| compound | space group | method | result |
|---|---|---|---|
| Zr2NbIr9 | P4/mmm | r2SCAN | imaginary part of the dielectric constant due to interband transitions at 0.5 eV 43; imaginary part of the dielectric constant due to interband transitions at 0.75 eV 28; imaginary part of the dielectric constant due to interband transitions at 1 eV 31; imaginary part of the dielectric constant due to interband transitions at 1.25 eV 43; imaginary part of the dielectric constant due to interband transitions at 1.5 eV 25; imaginary part of the dielectric constant due to interband transitions at 2 eV 22 |
| AlBiAsO₆ | No. 163 | HSE06+SOC | intrinsic conductivity per unit relaxation time (σ/τ) at T = 300 K 120 ×10¹⁸ per Ω m s; intrinsic conductivity per unit relaxation time (σ/τ) at T = 600 K 150 ×10¹⁸ per Ω m s; intrinsic conductivity per unit relaxation time (σ/τ) at T = 900 K 160 ×10¹⁸ per Ω m s |
| Hf-Pd-Zn-Al compound Hf₃Pd₂ZnAl₃ | No. 189 | r2SCAN | orbital-resolved DOS at E_F for Hf 5d (eV⁻¹ per Hf atom) 0.85; orbital-resolved DOS at E_F for Pd 4d (eV⁻¹ per Pd atom) 0.17; orbital-resolved DOS at E_F for Zn 3d (eV⁻¹ per Zn atom) 0.021; orbital-resolved DOS at E_F for Al 3p (eV⁻¹ per Al atom) 0.17 |
| Ba2IrInN | P4/mmm | r2SCAN+rVV10 | per-atom electron population of the occupied Ba(5p) states 5.9; band center ε_5p − E_F of occupied Ba states -13.64 eV; per-atom electron population of the occupied Ir(5d) states 7.7; band center ε_5d − E_F of occupied Ir states -2.72 eV; per-atom electron population of the occupied In(5s) states 1.7; band center ε_5s − E_F of occupied In states -5.21 eV |